DFT results

SrCaO2 [I41/amd] (T/K = 300) was studied in r2SCAN meta-GGA, where its κ_lat equals 7.3 W/mK, its isotopically pure lattice thermal conductivity equals 7.3 W/mK, its κ_lat (grain size 100 nm) equals 3.9 W/mK, its phonon thermal diffusivity equals 3.1 mm²/s, its CV equals 2.34 MJ/(m³ K) and its Cv-weighted anharmonic phonon linewidth as % of frequency equals 3.2. Within r2SCAN meta-GGA, Pr2O2Se [P-3m1] (T/K = 300) is found to have a lattice thermal conductivity along the a axis of 15 W/mK, a κ_lat (b axis) of 15 W/mK and a lattice thermal conductivity κl in the c direction of 10 W/mK. Ag2Cu2TiS4 [I-42m] (T/K = 300) was studied in r2SCAN meta-GGA, where its κ_lat equals 0.73 W/mK, its isotopically pure lattice thermal conductivity equals 0.73 W/mK, its κ_lat (grain size 100 nm) equals 0.56 W/mK, its phonon thermal diffusivity equals 0.38 mm²/s, its CV equals 1.90 MJ/(m³ K) and its Cv-weighted anharmonic phonon linewidth as % of frequency equals 6.6. BaMn2P2 [I4/mmm] (T/K = 300) was studied in r2SCAN meta-GGA, where its κ_lat equals 5.7 W/mK, its isotopically pure lattice thermal conductivity equals 5.7 W/mK, its κ_lat (grain size 100 nm) equals 3.9 W/mK, its phonon thermal diffusivity equals 3.2 mm²/s, its CV equals 1.80 MJ/(m³ K) and its Cv-weighted anharmonic phonon linewidth as % of frequency equals 0.98.